First-principles data

| compound | space group | theory | remark | magnetic moment [μB/formula unit] |
|---|---|---|---|---|
| InCoO2 | P41212 | DFT (r2SCAN) | - | 0.00 |
| TbAu3Cd3 | Fmm2 | DFT (r2SCAN) | 4f moments left out | 0.00 |
| enargite-type copper selenophosphate | - | r²SCAN+rVV10 | - | 0.00 |
| monoclinic MnNaO6Si2 | C2/c | r²SCAN+rVV10 | the magnetic order is undecided | 4.0 |
| YTi4N5 | P21/m | DFT (r2SCAN) | - | 0.00 |
| tetragonal BeTe2Zn | P-4m2 | r²SCAN+rVV10 | - | 0.00 |
| trigonal AsBaNaS3 | P-3 | r²SCAN+D3 | - | 0.00 |
| hexagonal Br3CsV | P63/mmc | hybrid DFT (HSE06) | not the ground state | 3.0 |
| tetragonal AgCl6FeRb2 | I4/m | r²SCAN+U+rVV10 | - | 0.00 |
| tetragonal Co2Fe5Mn | I4/mmm | DFT (PBEsol) | another spin order may be lower | 16.95 |
| Heusler Co2MnSb | Fm-3m | PW91 | - | 5.99 |
| rhombohedral Mg2O8W3 | R3m | r²SCAN+U | - | 0.00 |
| triclinic In7O24PbY8 | P-1 | r²SCANh | - | 0.00 |
| PbSnS3 | Pnma | DFT (r2SCAN) | - | 0.00 |
| Y2CoPt | P4/mmm | rSCAN | another spin order may be lower | 0.71 |
| tetragonal Al2FeMnNi2Ti2 | P-4m2 | DFT (PBEsol) | another spin order may be lower | 0.53 |
| PtPdCo2 | Pmmm | RPBE | another spin order may be lower | 4.55 |
| hexagonal Os3Te | P63/mmc | DFT (r2SCAN) | - | 0.00 |
| orthorhombic Co2CuO5Sr2 | Amm2 | DFT (r2SCAN) | another spin order may be lower | 4.78 |
| triclinic CsSe2V | P-1 | r²SCAN+rVV10 | - | 0.00 |
| NbMn6Ga2Ge4 | P6/mmm | DFT (r2SCAN) | - | 0.00 |
| orthorhombic CuLaNi4Sb3 | Cmcm | DFT (r2SCAN) | - | 0.00 |
| SrMnN3 | Cmcm | DFT (r2SCAN) | - | 0.00 |
| Ca7Mg16BeF48 | Cm | r²SCAN0 | - | 0.00 |
| LaMn3Si2 | C2/m | DFT (r2SCAN) | - | 0.00 |
| LiPd3 | Pm-3m | DFT (PBE) | - | 0.00 |
| hexagonal americium(III) chloride (AmCl3) | P63/m | DFT (PBEsol) | - | 6.0 |
| trigonal Mg4O18Rb3Sb5 | P321 | r²SCAN+rVV10 | - | 0.00 |
| triclinic GeHf3O16Zr4 | P1 | hybrid DFT (HSE06) | - | 0.00 |
| hexagonal PdSi3Th2 | P6/mmm | DFT (r2SCAN) | - | 0.00 |
| orthorhombic KLiNaP7 | P212121 | DFT (r2SCAN) | - | 0.00 |
| orthorhombic CaHISe | Ima2 | DFT (r2SCAN) | - | 0.00 |